According to r²SCAN, LiNiAsO4 [Imma] has a magnetic moment of 0.00 μB/formula unit.
At the r²SCAN level, trititanium aluminide [P63/mmc] shows a magnetic moment of 0.00 μB/formula unit.
According to PBEsol+SOC, Ti3RhCo4Ir4 [P2/m] (remark: another spin order may be lower) has a total magnetic moment of 1.71 μB/formula unit.
At the r²SCAN level, Zn4Al [R-3m] shows a magnetic moment of 0.00 μB/formula unit.